{"compound": "Mg2ZrTiO6", "space_group": "P4/mmm, #123", "method": "PBE", "unit cell volume (10 atoms) [Å³]": 126.7, "volume per atom [Å³]": 12.67}